Calculated properties

r2SCAN run on Sc3Ru2Zn [#123] finished: unit cell volume = 102.5 Å³, number of atoms in the cell = 6
PBEsol run on Ta2Hf5 [#139] finished: unit-cell volume (Z = 2) = 286.7 Å³, volume per atom = 20.48 Å³
PBE run on InAl3P2As2 [#6] finished: cell volume = 187.7 Å³, number of formula units Z = 1
PBEsol run on Fe3Ge [Fm-3m] finished: unit cell volume (16 atoms) = 178.6 Å³, volume per atom = 11.16 Å³